Computed values

zincblende MgS (temperature: 300) was studied in r2SCAN, where its c-axis lattice thermal conductivity at 300 K from the Boltzmann transport equation with r2SCAN equals 43.22 W/m-K.
HfSeS (space group P21/m) (at 600 K) was studied in r2SCAN+rVV10, where its lattice thermal conductivity along the a axis within a single 100 nm grain equals 3.8 W/m-K, its lattice thermal conductivity along the b axis within a single 100 nm grain equals 4.1 W/m-K and its grain-interior phonon thermal conductivity parallel to c at 100 nm grain size equals 0.61 W/m-K.
Within r2SCAN+rVV10 with HSE06 band edges, the Co₂MnAl(111) (Fm-3m)/Y₂SiO₅(10-1) (C2/c) interface (remark: this method failed a lab check: a barrier's change between two metals on one substrate) is found to have an n-type Schottky barrier of 2.14 eV and a p-type Schottky barrier of 4.42 eV.
SnCu₈Ge (space group P422) was studied in r2SCAN+SOC, where its atomic volume equals 14 Å3/atom.
A (311) slab of spinel Cr₂MnS₄ was studied in r2SCAN, where its surface energy equals 1.0 J m-2.
Within LDA, LiNO3 (space group R32) is found to have an atomic volume of 9 Å3/atom.
Within HSE06, NiRb₂I₅ (space group I4mm) is found to have a calculated band gap of 0.2 eV.
A (112) slab of Fe₅YB₂ (space group Immm) was studied in r2SCAN, where its electron work function equals 3.9 eV.
Cu₄KF₈ (space group C2/m) was studied in r2SCAN, where its magnetisation μ_0M equals 0.16 T and its Fermi-level spin polarization equals -100 %.
In₄CaSr₂Ba (space group R-3m) was studied in r2SCAN (remark: metallic, and in good metals electrons carry most of the heat), where its Pugh's ductility index (B/G) equals 1.86, its longitudinal sound velocity equals 3.19 km s⁻¹, its shear wave velocity equals 1.78 km s⁻¹, its average acoustic velocity equals 1.99 km s⁻¹, its Debye temperature equals 183 K and its glass limit of κ_lat equals 0.36 W/m-K.
Within DD-RSH-CAM, an As monovacancy in AlK₃As₂ (space group P-1) (Wyckoff site 2i, x = 0.13, y = 0.91, z = 0.54) (remark: further charges may be stable) is found to have a (3+/2+) charge transition level above the VBM of 0.50 eV, a (3+/2+) charge transition level below the CBM of 1.10 eV, a (2+/+) charge transition level above the VBM of 0.90 eV, a (2+/+) charge transition level below the CBM of 0.71 eV, a (+/0) charge transition level above the VBM of 1.58 eV and a donor ionization energy (+/0) of 0.03 eV.
a Ga₃Ir electrode on a-ZrO₂ was studied in r2SCAN (remark: a learned potential made the glass; this method failed a lab check: effective work function on HfO₂), where its metal gate effective work function equals 3.78 eV.
Within PBEsol, MoKLiO₄ (space group I-4) is found to have a static k value of 5.
Ta₂NdRbO₆ (space group P4/mmm) was studied in r2SCAN (remark: 4f moments left out), where its magnetic moment per atom equals 0.0 Bohr magnetons per atom.
Within r2SCAN+rVV10, SbSeI (space group Pnma) is found to have an energy separation ΔE to the next valence band of 0.00 eV.
Ga₄Mg₂Ca (space group C2/c) was studied in r2SCAN, where its shear modulus equals 30.0 GPa, its E-modulus equals 75.8 GPa, its Poisson's ratio equals 0.26, its theoretical density equals 4.20 g/cm³, its K equals 52.2 GPa and its universal elastic anisotropy index equals 0.31.
TiY₃O (space group Pm-3m) was studied in SevenNet-l3i5 (machine-learned potential) (remark: without LO-TO splitting), where its highest-frequency Γ mode without LO–TO splitting equals 297 1/cm.
ZnLaPO (space group R-3m) (uniaxially strained by -3% along [11-20]) was studied in PBEsol, where its atomic volume equals 18 Å3/atom.
La3YAg4 (space group P4/mmm) was studied in r2SCAN, where its ħω_p (intraband, unscreened) equals 4.60 eV, its smallest principal Drude plasma energy ħω_p equals 4.03 eV, its lowest bulk plasmon energy equals 11.00 eV, its localised surface plasmon Q factor (−ε_1/ε_2) for 633 nm light equals 0.39, its fraction of incident sunlight absorbed by an opaque specimen equals 41 % and its light transmittance τ_v of a 10 nm layer equals 38 %.
V₂ZnMg₃O₈ (space group R-3m) was studied in MACE-MPA-0 (machine-learned potential), where its bulk modulus equals 155 GPa.
Ti₆Sr₂O₁₁N₂ (space group Cm) was studied in r2SCAN, where its bulk modulus equals 144 GPa.
Within r2SCAN, In₂Zn₄Ca₃ (space group C2/m) is found to have an elastic stiffness constant C11 of 82.1 GPa, an elastic stiffness constant C12 of 33.0 GPa, an elastic stiffness constant C13 of 29.0 GPa, an elastic stiffness constant C22 of 110 GPa, an elastic stiffness constant C23 of 24.9 GPa and an elastic stiffness constant C33 of 79.5 GPa.
Ca4GeSb (space group C2/c) was studied in r2SCAN, where its total m_s (with SOC) equals 0.32 μB per formula unit.
In migration by the interstitial mechanism in SiC (space group F-43m) (3C, charge +3) was studied in HSE06, where its migration barrier for 3D percolation equals 3.69 eV.